Computed values

TlPb2CeBr8 (P2/m) by HSE06 -> theoretical bandgap energy 3.54 eV
Na$_{2}$HgSn$_{2}$F$_{12}$ (R$\bar{3}$) by r2SCAN+rVV10 -> theoretical bandgap energy 3.82 eV